Task: estimate the DFT (r2SCAN) result for tetragonal CaCoN (P4₂/mmc).
Answer: volume of the unit cell (Z = 2) 89.22 Å³ and volume per atom 14.87 Å³

Task: estimate the DFT (r2SCAN) result for Zn6SeTe5 (R3).
Answer: cell volume V (hexagonal axes) 992.0 Å³ and number of formula units Z 3

Task: estimate the HSE06+D3(BJ) result for orthorhombic YGaTe₃ (Cmc2₁).
Answer: unit cell volume 639.7 Å³ and number of formula units Z 4

Q: What does SevenNet-0+D3(BJ) (machine-learned potential) give for rhombohedral Sb₂Se₃?
A: The unit cell volume (hexagonal axes) is 394.9 Å³ and the number of atoms in the cell is 15.